Calculated properties

| formula | symmetry | functional | remark | result |
|---|---|---|---|---|
| ordered Ga0.8Al0.2P0.6As0.4 | #160 | PBEsol | - | volume of the unit cell (hexagonal axes) 634.7 Å³; number of atoms in the cell 30 |
| Al2Co2IrNiTi2 | #115 | PBEsol | - | volume of the unit cell (8 atoms) 101.1 Å³ |
| lonsdaleite Si | - | PET-MAD-S 1.6 (machine-learned potential) | - | volume of the unit cell 80.83 Å³; number of atoms in the cell 4 |
| NbO10V3 | #1 | HSE06 | - | volume of the unit cell (14 atoms) 186.3 Å³; volume per atom 13.31 Å³ |
| CaMn6Sn6 | #191 | r2SCAN | - | volume of the unit cell (13 atoms) 255.8 Å³; volume per atom 19.68 Å³ |
| Al2Mg2S2Se3 | #164 | rev-vdW-DF2 | - | volume of the unit cell 199.6 Å³; number of atoms in the cell 9 |
| CoGa2O4 | #74 | BLYP | - | volume of the unit cell 305.2 Å³; number of atoms in the cell 28; volume per atom 10.90 Å³ |
| LuN3Zr2 | #139 | MACE-MPA-0 (machine-learned potential) | - | volume of the unit cell (12 atoms) 149.2 Å³ |
| Cd2STe | #166 | PBE | - | volume of the unit cell (hexagonal axes) 291.5 Å³; number of formula units Z 3 |
| Pt | #194 | r2SCAN | - | volume of the unit cell 61.36 Å³; number of atoms in the cell 4 |
| Ag8PdGa7O16 | C2/m | HSE06 | - | volume of the unit cell (64 atoms) 781.4 Å³ |
| AuCo2CuPt4 | #99 | PET-OMat-S (machine-learned potential) | - | volume of the unit cell (8 atoms) 115.1 Å³ |
| SnZr3 | #63 | r2SCAN | - | volume of the unit cell 356.7 Å³; number of formula units Z 4 |
| Cl3NaV | #194 | HSE06 | not the ground state | volume of the unit cell 249.8 Å³; number of atoms in the cell 10; volume per atom 24.98 Å³ |
| Dy2Se5 | Cmcm | r2SCAN+rVV10 | - | volume of the unit cell 638.7 Å³; number of formula units Z 4 |
| Hf3GeO8 | P-43m | r2SCAN | - | volume of the unit cell (Z = 1) 126.4 Å³ |